Task: estimate the the study of doping limits (r2SCAN, against HSE06's band edges) result for Ga4GeSb2Se [I-4].
Answer: EF − EV at the p-type doping limit 0.05 eV and EC − EF at the n-type doping limit 0.38 eV